First-principles data

ordered Sn0.75Ge0.25O2 [Immm, no. 71], Al(Ge)
functional: DD-RSH-CAM
remark: further charges may be stable
(-/0) CTL above the VBM: 1.82 eV
(-/0) CTL below the CBM: 2.38 eV

TiHf2Ba3O9 [P-3m1, no. 164], at 300 K
functional: r2SCAN meta-GGA
κL along a: 5.9 W/m-K
phonon thermal conductivity along b: 5.9 W/m-K
c-axis phonon thermal conductivity kph: 6.2 W/m-K

Ga2Y2Se [R-3m, no. 166]
functional: MGGAC
mean density of states in a window of roughly ±0.2 eV centred on EF: 0.197 states/eV per atom

AgLiF4 [C2/c, no. 15]
functional: r2SCAN meta-GGA
theoretical density: 4.42 g/cm3
formation energy with respect to competing phases: -47 meV/atom
cohesive energy: 3.22 eV atom⁻¹